compound & symmetry & method & result \\
\hline
SrIn$_{2}$O$_{4}$ (strontium indium oxide) & Fd$\bar{3}$m, #227 & MACE-MPA-0 (machine-learned potential) & volume of the conventional unit cell 882.7 Å³; number of formula units Z 8 \\
AlB$_{4}$Sb$_{3}$As$_{2}$ & R3m, #160 & SCAN+rVV10 & volume of the conventional unit cell (hexagonal axes) 541.0 Å³; number of atoms in the cell 30 \\